First-principles data

r²SCAN gives a (011) slab of La3IrSn (space group Pnma, No. 62) a work function φ of 3.06 eV.